{"formula": "cubic Bi2 O7 Si2", "sg": "No. 227", "xc": "HSE06", "unit cell volume (Z = 8) [Å³]": 954.9}
{"formula": "Cs5RbI6", "sg": "P2/m", "xc": "PET-MAD-S 1.6 (machine-learned potential)", "unit cell volume (Z = 1) [Å³]": 573.4}
{"formula": "trigonal Al3 Cu1 Ir1 Mo3", "sg": "No. 156", "xc": "BLYP", "unit cell volume [Å³]": 132.9, "number of formula units Z": 1}
{"formula": "monoclinic Ge1 S1 Se1", "sg": "No. 14", "xc": "HSE06", "unit cell volume [Å³]": 360.1, "number of atoms in the cell": 12}
{"formula": "triclinic Cd2 F6 Ta1", "sg": "No. 2", "xc": "r²SCAN+rVV10", "unit cell volume [Å³]": 303.7, "number of formula units Z": 2}
{"formula": "trigonal Mo3 S2 Se6 Ti1", "sg": "No. 156", "xc": "GFN1-xTB (tight binding)", "remark": "doubtful: it relaxed to a cell whose proportions differ from the given one's by over 8%", "unit cell volume (12 atoms) [Å³]": 233.3, "volume per atom [Å³]": 19.44}
{"formula": "Hf5C2", "sg": "Cm", "xc": "r²SCAN", "unit cell volume (84 atoms) [Å³]": 1434, "volume per atom [Å³]": 17.07}
{"formula": "rhombohedral Al3 Ir3 Si1", "sg": "No. 166", "xc": "PET-OMat-S (machine-learned potential)", "unit cell volume (hexagonal axes, 21 atoms) [Å³]": 315.5}